r2SCAN+D3 predicts that BiSeCl [No. 62] has a unit cell volume of 336.4 Å³, a number of atoms in the cell of 12 and a volume per atom of 28.03 Å³.
r2SCAN+D3(BJ) predicts that TeS2 [No. 166] has a unit cell volume (hexagonal axes) of 222.9 Å³, a number of formula units Z of 3 and a volume per atom of 24.76 Å³.
LDA gives ordered Cd0.75Zn0.25S [No. 38] a unit-cell volume (16 atoms) of 355.6 Å³ and a volume per atom of 22.23 Å³.
LDA predicts that HgAl2Te4 [No. 111] has a unit-cell volume (7 atoms) of 213.8 Å³.
r2SCAN+rVV10 predicts that GeS [No. 36] has a cell volume (Z = 4) of 171.4 Å³.
PBEsol gives KZrTe2 [R3m] a volume of the conventional unit cell (hexagonal axes) of 361.7 Å³ and a number of atoms in the cell of 12.
PBEsol gives HfTiC2 [P4/mmm] a conventional cell volume (4 atoms) of 44.71 Å³.
r2SCAN predicts that Ni3Cu4Zn2 [No. 12] has a volume of the unit cell (18 atoms) of 205.0 Å³.
r2SCAN+rVV10 predicts that CsYbBr3 [No. 221] has a volume of the unit cell (5 atoms) of 180.5 Å³.
r2SCANh predicts that Sm3Au3Sb4 [No. 220] has a unit cell volume of 994.4 Å³, a number of atoms in the cell of 40 and a volume per atom of 24.86 Å³.
PBE predicts that LiCoSn4 [I4/mcm] has a unit cell volume (24 atoms) of 495.4 Å³.
LDA predicts that rock-salt ScSe [Fm-3m] has a volume of the unit cell of 152.2 Å³ and a number of formula units Z of 4.